DFT results

We ran PBEsol on La6MoO12 in R-3 and found that its static dielectric constant is 29.5. When BaO3 in Aea2 is calculated with PBEsol, the static dielectric constant is 10.1. We ran PBEsol on LaSO in Cmce (+3.6% [100]/[001] shear strain) and found that its static dielectric constant is 15.7. We ran r2SCAN+rVV10 on K2TeS2 in Cmc21 and found that its static dielectric constant is 10.1. We ran r2SCAN and r2SCAN+rVV10 on gallium(III) telluride in I41md and found that its static dielectric constant is 9.5. When MgHgS2 in R-3m is calculated with HSEsol, the static dielectric constant is 7.8. When ZnSc2S4 in Fd-3m is calculated with r2SCAN, the static dielectric constant is 15.4. We ran r2SCAN and r2SCAN+rVV10 on Cd3PCl3 in P-3m1 and found that its static dielectric constant is 10.9. When YbHCl in P4/nmm is calculated with r2SCAN, the static dielectric constant is 10.6. When NiTi2O5 in Cmcm is calculated with r2SCAN+U and HSE06, the static dielectric constant is 23.0. We ran r2SCAN on CsAuCdSe2 in Cmme (+1.5% biaxial strain in (001), no Poisson relaxation) and found that its static dielectric constant is 11.2. When gallium vanadate in C2/m is calculated with r2SCAN+U, the static dielectric constant is 36.1. We ran r2SCAN on Ag3TiF7 in R3m and found that its static dielectric constant is 9.2. We ran r2SCAN, with HSE06's ε∞ on Sr3IrO6 in P21/c and found that its static dielectric constant is 16.2. We ran r2SCAN and r2SCAN+rVV10 on BaCaMgSbP in Cmc21 and found that its static dielectric constant is 15.3. When Bi2Se3 (R-3m) is measured, the static permittivity is 113 (in the basal plane). We ran r2SCAN and r2SCAN+rVV10 on bismuth selenide in C2/m and found that its static dielectric constant is 44.8. When yttrium disulfide in P21/c is calculated with r2SCAN, the static dielectric constant is 21.0. We ran r2SCAN on Ho2Zn(SO4)2(TeO3)2 in P-1 and found that its static dielectric constant is 9.2. Experimentally, unstrained Sr2TiO4 (I4/mmm) has a static permittivity of 50. We ran r2SCAN on Ruddlesden-Popper strontium orthotitanate (+3.6% [110]/[001] shear strain) and found that its static dielectric constant is 59.4. When Be2Sn2P3As in C2 is calculated with PBEsol (remark: doubtful), the static dielectric constant is 13.8. When RbAu(IO3)4 in C2 is calculated with r2SCAN, the static dielectric constant is 8.4. When Ba2SrSeO6 in Fm-3m is calculated with r2SCAN, the static dielectric constant is 16.8. We ran PBEsol on NaYSeTe in I212121 (+0.8% isotropic strain within the (001) plane) and found that its static dielectric constant is 14.0. When Na2MgGeO4 in Pc is calculated with r2SCAN, the static dielectric constant is 5.4.